First-principles data

tetragonal CaCuGa₅ (space group #123) by r2SCAN meta-GGA -> wavelength of the reflectance dip 700 nm, reflectivity at the dip 71 %
AlB4N5 (space group I-4m2) by GGA-PBEsol -> ΘD (elastic) 1530 K
LiCrP2O7 (space group C2) by r2SCAN+U -> formation energy -2.53 eV per atom
Ti₄SiBi₂, (101)-oriented film, ca. 9 Å thick, in the ordered crystal's own setting, outermost Ti sites occupied by Zr by HSE06 hybrid DFT -> calculated bandgap 0.00 eV
monoclinic PrY₃S₆ (space group #11), at a temperature of 600 K by r2SCAN meta-GGA -> κL 1.8 W/(m K), monoisotopic lattice thermal conductivity 1.8 W/(m K), lattice thermal conductivity including grain-boundary scattering (100 nm grains) 1.5 W/(m K), lattice heat diffusivity 1.1 mm²/s, CV 1.70 MJ/(m³ K), anharmonic linewidth/frequency (heat-capacity-weighted, %) 3.4
monoclinic HfAs₂O₇ (space group #14), Si on the As site, 4e (0.28, 0.69, 0.57), under optimal growth conditions for forming this defect by r2SCAN with HSE06 band edges (remark: further charges may be stable) -> formation energy with the Fermi level at midgap 0.70 eV
CH4N2Te (space group P21/c) by rVV10 -> volume 14.5 Å3/atom
trigonal W₂CrSe₄Te₂ (space group #156), uniaxial strain ∥ [0001]: -3.6%, transverse dimensions constant by r2SCAN+rVV10 (remark: not the ground state; doubtful; without LO-TO splitting) -> ω_max(Γ) 352 cm-1
monoclinic FeRuO₄ (space group #14) by r2SCAN meta-GGA -> calculated bandgap 0.32 eV
rhombohedral ordered CdTe₀.₅Se₀.₅ (space group #160) by r2SCAN+rVV10 and r2SCAN -> isotropic average of the electronic dielectric tensor 7.20
monoclinic Zn₃TeO₆ (space group #15) by r2SCAN meta-GGA -> bulk-to-shear modulus ratio 2.90, P-wave velocity VP 6.05 km s⁻¹, speed of sound (transverse waves) 2.94 km s⁻¹, mean acoustic wave velocity 3.30 km s⁻¹, ΘD 436 K, theoretical minimum κL 1.3 W/(m K)
orthorhombic MnScAlS₄ (space group #74), at a temperature of 600 K by r2SCAN meta-GGA -> median heat-carrier MFP 47 nm, median heat-carrier speed 3.3 km s⁻¹, median phonon lifetime (heat-carrying modes) 12 ps
Na2CeCoF8 (space group P2/m) by r2SCAN+U -> shortest Co–F distance 1.99 Å, shortest Ce–F distance 2.21 Å, shortest Na–F distance 2.23 Å
film of cubic SiC₂N₄(100) on tetragonal BaHfN₂(001) by r2SCAN+rVV10 -> minimum interfacial distance 2.84 Å
Ba3Se2S (space group C2/c), at 600 K by r2SCAN+rVV10 -> upper cut-off frequency enclosing 50% of the integrated spectral thermal conductivity κ(ω) 41 cm-1, upper cut-off frequency enclosing 90% of the integrated spectral thermal conductivity κ(ω) 83 cm-1
PdAlCrO6 (space group P42nm) by r2SCAN meta-GGA -> single-axis rms displacement u_rms (Pd, 0 K) 0.027 Å, single-axis rms displacement u_rms (Al, 0 K) 0.043 Å, single-axis rms displacement u_rms (Cr, 0 K) 0.035 Å, single-axis rms displacement u_rms (O, 0 K) 0.050 Å
Zn3Te2Se (space group Cc) by G0W0 from r2SCAN (with r2SCAN's spin-orbit coupling added) -> calculated direct QP gap (G₀W₀+SOC) 2.28 eV, smallest vertical gap minus band gap by single-shot GW including spin-orbit effects 0.00 eV
tetragonal Y₂NiSiO₆ (space group #142) by r2SCAN+U -> formation energy -3.16 eV per atom
orthorhombic ScZnGa (space group #44) by r2SCAN meta-GGA (remark: metallic, and in good metals electrons carry most of the heat) -> bulk-to-shear modulus ratio 1.28, P-wave velocity VP 5.57 km s⁻¹, speed of sound (transverse waves) 3.45 km s⁻¹, mean acoustic wave velocity 3.80 km s⁻¹, ΘD 437 K, theoretical minimum κL 1.0 W/(m K)
half-Heusler YNiSb(110)/trigonal TiS₂(0001) by r2SCAN+rVV10 with HSE06 band edges -> valence band lineup (YNiSb measured from TiS₂) 0.18 eV, conduction band lineup (YNiSb measured from TiS₂) -0.04 eV
orthorhombic CuScSnS₃ (space group #63) by r2SCAN meta-GGA -> EFG Vzz (Cu) 1.44 ×10²¹ V/m², electric field gradient asymmetry η at the copper nucleus 0.77, abs(CQ) for Cu 7.68 MHz, highest NQR transition frequency for Cu 4.20 MHz, EFG Vzz (Sc) 0.91 ×10²¹ V/m², electric field gradient asymmetry η at the scandium nucleus 0.16
C15H10N2OS (space group P-1) by r2SCAN+rVV10 -> per-atom electron population of the occupied N(2p) states 3.5, nitrogen 2p band centre (filled states only, valence band top at zero) -3.94 eV, per-atom electron population of the occupied S(3p) states 3.7, sulfur 3p band centre (filled states only, valence band top at zero) -4.03 eV
monoclinic KHg₂NbMo₂Te₃Se₃ (space group #8) by r2SCAN+rVV10 -> total magnetic moment per atom 0.00 μB/atom
RbBi(SCN)4 (space group P21212) by r2SCAN shifted to the HSE06 gap -> long-wavelength refractive index 2.08, optical permittivity ε_opt 4.33, n at 589 nm 2.20, long-wavelength birefringence 0.333, birefringence at a wavelength of 589 nm 0.407, constringence 12